When SnZrSe<sub>2</sub>S<sub>2</sub> (space group P-4, #81) (P = 1.5 GPa) is calculated with DFT-LDA, the calculated E<sub>g</sub>^dir is 0.948 eV.

When Mo<sub>2</sub>CrAgO<sub>8</sub> (space group P-3m1, #164) is calculated with r2SCAN+U, the ⟨q<sub>Bader</sub>⟩(Ag) is 0.77 e, the ⟨q<sub>Bader</sub>⟩(Cr) is 2.00 e, the ⟨q<sub>Bader</sub>⟩(Mo) is 2.79 e and the ⟨q<sub>Bader</sub>⟩(O) is -1.04 e.

When Dy4FeGa12 (space group Im-3m) is calculated with r2SCAN meta-GGA, the absorption cross section per particle volume (C<sub>abs</sub>/V) for a small sphere immersed in water, 400 to 700 nm is 11 μm²/μm³ and the absorption cross section per particle volume (C<sub>abs</sub>/V) for a small sphere immersed in water, 700 to 1350 nm is 3.7 μm²/μm³.

When Y2Rh4Cu2B (space group I4/mmm) is calculated with r2SCAN meta-GGA, the density of electronic states at ε<sub>F</sub> is 0.21 per eV per atom.

We ran r2SCAN+rVV10 on Sn<sub>2</sub>KP<sub>2</sub> (space group R-3m, #166) and found that its wavelength of the dip in reflectivity is 420 nm and its R at the reflectance dip is 34 %.

When the (100) surface of HfGeO4 (space group P4/nbm) (5.1 Å film) is calculated with SevenNet-0 (machine-learned potential), the E<sub>surf</sub> is 0.72 J m⁻².

We ran GW (G0W0@r2SCAN) on B2CS (space group I-42d) and found that its calculated energy gap is 2.50 eV.

When Pd<sub>5</sub>Rh (space group P-3m1, #164) is calculated with r2SCAN+rVV10, the formation energy per atom is 0.03 eV per atom.

When Al<sub>2</sub>Ag<sub>4</sub>Sc<sub>3</sub> (space group C2/m, #12) is calculated with r2SCAN meta-GGA, the elastic constant C<sub>44</sub> is 40.7 GPa, the elastic constant C<sub>55</sub> is 40.5 GPa, the elastic constant C<sub>66</sub> is 43.7 GPa, the elastic constant C<sub>15</sub> is -24.7 GPa, the elastic constant C<sub>25</sub> is -8.4 GPa and the elastic constant C<sub>35</sub> is -17.3 GPa.

We ran r2SCAN meta-GGA on AuScY (space group P-62m, #189) and found that its V/N is 23.9 A^3/atom.

When ZnIrRhZr (space group F-43m, #216) is calculated with r2SCAN meta-GGA, the interband ε<sub>2</sub> at 3 eV is 16 and the interband ε<sub>2</sub> at 5 eV is 15.

When Al<sub>6</sub>PtY<sub>2</sub>Ge<sub>4</sub> (space group R-3m, #166) is calculated with r2SCAN meta-GGA, the density of states at the Fermi level with spin-orbit coupling is 0.20 per eV per atom.

We ran HSE06 hybrid DFT on Ba2TaAs3 (space group Pnma) and found that its calculated min. direct gap is 1.46 eV.

When Ir2SnGe (space group P-6m2) (1 + 1 superlattice) is calculated with WC, the formation energy per atom is -0.22 eV per atom.

When the H<sub>i</sub> defect in ULi<sub>4</sub>O<sub>5</sub> (space group I4/m, #87) is calculated with r2SCAN with HSE06 band edges, the zero-phonon line (ZPL) for hole capture at q = 0 is 2.62 eV and the average phonon energy for hole capture in charge state 0 is 92 meV.

We ran HSE06 hybrid DFT on SnCu<sub>2</sub>BaGe (space group I4mm, #107) ((001) in-plane biaxial strain of +1.2%) and found that its calculated energy gap is 0.00 eV.